crystal	space group	functional	volume [Å³ per atom]
tetragonal Ca5Bi2O2	P4/mmm	SevenNet-0 (machine-learned potential)	24.8
SrPd2Ag3	P6/mmm	r2SCAN	20.2